When AlGaSc (Pnma) is calculated with DFT-r2SCAN, the bulk elastic modulus is 92 GPa.
When NaMgF3 (sodium magnesium fluoride) (Pnma) is calculated with DFT-HSE06, the calculated energy band gap is 9.4 eV.
When a Cr atom occupying a Nb lattice site (CrNb) in Aurivillius-phase strontium bismuth niobate (Cmc21) is calculated with r2SCAN with HSE06 band edges, the number of unpaired electrons in the +1 charge state is 0.00, the number of unpaired electrons in the 0 charge state is 1, the number of unpaired electrons in the -1 charge state is 2 and the number of unpaired electrons in the -2 charge state is 3.
We ran DFT-r2SCAN on Sr(BrO3)2 (strontium bromate) (Cc) and found that its E_above_hull is 98 meV/atom, its cohesion energy is 3.12 eV per atom and its ρ is 3.97 g/cm3.
We ran r2SCAN0 on GeSi7 (Cm) and found that its calculated minimum direct band gap is 2.255 eV.
When CoMn7 (R-3m) is calculated with AM05, the net magnetization is 1.2 Bohr magnetons per atom.
When IrMn3Nb2 (P63/mmc) is calculated with DFT-r2SCAN, the largest sphere-integrated spin magnetisation is 3.05 μB and the ΔE (lowest non-altermagnetic order minus lowest altermagnetic order) is -44 meV per magnetic atom.
We ran DFT-r2SCAN on Au5Cu4V (P4/mmm) and found that its net magnetization is 0.0 Bohr magnetons per atom.
We ran DFT-r2SCAN on AuNiTi4 (P4/mmm) and found that its DOS at the Fermi level (SOC included) is 0.62 per eV per atom.
We ran PET-OMat-S (machine-learned potential) on Cu13Pd2 (P-1) and found that its E_f is 0.0 eV per atom.
We ran DFT-r2SCAN on ZrNiAuAl (P63mc) and found that its d ln M/d ln V is 1.50 and its bulk modulus under hydrostatic loading is 156 GPa.
When CdTe2 (Pbca) (temperature: 600, bands: hse06, carriers: electrons, doping: 19) is calculated with strained cells' levels (r2SCAN, without spin-orbit coupling), the CBM deformation potential E_def is 1.9 eV.
We ran HSE06 + SOC on Bi2CaO6 (P42/mnm) and found that its intrinsic σ/τ at 600 K is 0.00038 ×10¹⁸ per Ω m s and its intrinsic σ/τ at 900 K is 0.018 ×10¹⁸ per Ω m s.
We ran DFT-r2SCAN on AlZn3Zr4 (P4/mmm) and found that its Zr 4d partial density of states at the Fermi level per eV per Zr atom is 0.92, its Zn 3d partial density of states at the Fermi level per eV per Zn atom is 0.011 and its Al 3p partial density of states at the Fermi level per eV per Al atom is 0.16.
When La4PtPSe2 (P2/m) is calculated with r2SCAN+rVV10, the La 5d partial density of states at the Fermi level per eV per La atom is 1.07, the La 4f partial density of states at the Fermi level per eV per La atom is 0.091, the Pt 5d partial density of states at the Fermi level per eV per Pt atom is 0.14, the P 3p partial density of states at the Fermi level per eV per P atom is 0.091 and the Se 4p partial density of states at the Fermi level per eV per Se atom is 0.059.
We ran r2SCAN+U on CuGeTeO6 (C2/c) and found that its E_above_hull is 31 meV/atom, its ρ is 6.15 g/cm3 and its formation enthalpy with spin-orbit coupling is -1.283 eV per atom.